Q: What does r2SCAN with HSE06 band edges give for the C(O) defect in wolframite-type magnesium wolframate (Wyckoff position 4g (0.28, 0.39, 0.06), chemical potential limit giving the lowest defect formation energy) (remark: further charges may be stable)?
A: The formation energy (charge -2, Fermi level at VBM) is 11.59 eV.

Q: What does r2SCAN with HSE06 band edges give for La vacancy in La2(SeO3)3 (Pnma) (in the growth that favours it most) (remark: further charges may be stable)?
A: The formation energy (charge -1, Fermi level at VBM) is 5.01 eV and the formation energy (charge -3, Fermi level at VBM) is 8.88 eV.

Task: estimate the r2SCAN with HSE06 band edges result for Te vacancy in RhGeTe (Pbca) (in the growth that favours it most) (remark: further charges may be stable).
Answer: formation energy (charge +2, Fermi level at VBM) 1.84 eV and formation energy (charge +1, Fermi level at VBM) 2.18 eV

Q: What does r2SCAN with HSE06 band edges give for the H(i) defect in ordered Cd0.75Zn0.25S (P-43m) (at the defect's most favorable μ limit)?
A: The formation energy (charge +1, Fermi level at VBM) is 0.11 eV and the formation energy (charge -1, Fermi level at VBM) is 4.26 eV.